{"formula": "PbSnSSe", "sg": "R3m", "xc": "DFT-PBEsol", "conventional cell volume (hexagonal axes) [Å³]": 311.7, "number of atoms in the cell": 12, "volume per atom [Å³]": 25.98}